Computed values

We ran r2SCAN on HfZrO₄ [Pmn2₁, no. 31] (uniaxial strain ε = +3% along [100]) and found that its maximum first-shell bond length around hafnium is 2.641 Å and its mean transverse strain ε_trans is -0.679 %.